First-principles data

Calculations on tetragonal LiPt2Zn in P4/mmm, No. 123 with r²SCAN yield a unit cell volume (4 atoms) of 53.44 Å³.